Computed values

Calculations on RbInSiO4 in P31c with r2SCAN yield an electrons per atom (filled shells, Si 3p) of 0.9, a band centre from the valence band top (filled shells, Si 3p) of -3.29 eV, an electrons per atom (filled shells, O 2p) of 5.1 and a band centre from the valence band top (filled shells, O 2p) of -1.85 eV.

With r2SCAN, we obtain for Co2ZnAl in P4/mmm an interband ε2 (3 eV) of 11 and an interband ε2 (5 eV) of 13.

With PET-OMat-S (machine-learned potential), we obtain for LaCoP in I41md (+0.8% equibiaxial strain in (001)) a lowest optical phonon at the zone centre (negative if imaginary) of 82.82 cm⁻¹.

Calculations on a Zn4O3S(102) slab in I-42m with r2SCAN+rVV10 yield a surface energy of 0.97 J/m2.

Calculations on a Si-for-As substitution (Si(As)) in SrAs2O6 in P-31m with HSE06 yield a transition level above valence band (0/-1) of 1.24 eV and a transition level below conduction band (0/-1) of 4.35 eV.

With r2SCAN, we obtain for a ZnBe4Se5(120) slab in I-4 a surface ionization energy of 6.20 eV.

Calculations on YVSe4 in P-1 with r2SCAN+rVV10 yield a mean phonon frequency (Y) of 135 cm-1, a mean phonon frequency (V) of 309 cm-1 and a mean phonon frequency (Se) of 135 cm-1.

With r2SCAN+rVV10, we obtain for fcc Ag(111)/tetragonal Cu2ZnGeS4(103) a shortest distance across of 2.48 Å and an interface dipole of -0.679 eV.